Computed values

Sr3NiAl3Ge2 [P31m, no. 157], Vac_Al (q = 0) defect, 27-atom cell, μi = μi(pure element) by r2SCAN+SOC → formation energy 1.17 eV
In3Au3PdSn2 [P3m1, no. 156], Vac_In (q = 0) defect (6-fold site), 36-atom cell, μi = μi(pure element) by hybrid DFT (HSE06) (remark: doubtful: it includes the strain energy of another functional's geometry) → formation energy 1.23 eV
MoAl2 [Cmcm], neutral O interstitial, 36-atom cell, Al-rich by hybrid DFT (HSE06) (remark: doubtful: it includes the strain energy of another functional's geometry) → formation energy -0.81 eV
AuCu2GaTe4 [I-42m, no. 121], Vac_Te (q = 0) defect, 32-atom cell, μi = μi(pure element) by DFT (PBEsol) → formation energy 1.75 eV
Co4Ni3Ag [P2/m, no. 10], Vac_Ni (q = 0) defect (next to 8 Co and 4 Ni), 32-atom cell, μi = μi(pure element) by optPBE-vdW (remark: doubtful: it includes the strain energy of another functional's geometry) → formation energy 1.72 eV
La3YSb4 [Cmmm, no. 65], O_i (q = 0) defect, 32-atom cell, μi = μi(pure element) by DFT (r2SCAN) → formation energy -2.61 eV
Sr3HfAl2O9 [P-3m1, no. 164], Vac_Sr (q = 0) defect (site 2 of 2), 45-atom cell, μi = μi(pure element) by BEEF-vdW (remark: doubtful: it includes the strain energy of another functional's geometry) → formation energy 8.73 eV
C6O10N10F2 [P2_1/c, no. 14], Vac_O (q = 0) defect, in the oxygen-rich limit, 4e position at fractional coordinates 0.34, 0.54, 0.27 by r2SCAN+rVV10 → formation energy 1.54 eV